Simulation summary

Fe2CoNi (R3m), (11-20) surface, 6.2 Å film | HISS (remark: doubtful: the cells may differ in a second way, such as a distortion that only some of them made, so their differences needn't come from the stated change) | work function: 3.63 eV
ErReB4 (Pbam) | r2SCAN | interband ε2 (3 eV): 13 | interband ε2 (5 eV): 11
(011) monoclinic lanthanum yttrium oxide LaY15O24 surface (C2), 2 O termination above 4 O, from the bulk band edges | HSE06 | surface electron affinity: 1.28 eV
monoclinic lanthanum tin fluoride LaSnF7 (P2_1) | r2SCAN | elastic constant (C46): 2.5 GPa
monoclinic C13H11BrO2 (P2_1) | r2SCAN+rVV10 | shear modulus: 6.2 GPa | Young's modulus: 16.1 GPa | Poisson ratio: 0.30 | density: 1.79 g/cm³ | hydrostatic bulk modulus: 12.5 GPa | universal anisotropy index: 2.9
VPd8Zn2 (C2/m) | r2SCAN | volume: 14.5 Å³/atom
hexagonal francium yttrium oxide FrYO2 (P6_3/mmc), S_O, 1 in 16 | HSE06 | calculated widest gap near the Fermi level: 3.760 eV | calculated gap between filled and empty levels: 3.760 eV
TiNbS4 (C2/m) | r2SCAN+rVV10 | mean Bader basin volume (Ti): 8.8 Å³ | mean Bader basin volume (Nb): 12.0 Å³ | mean Bader basin volume (S): 23.8 Å³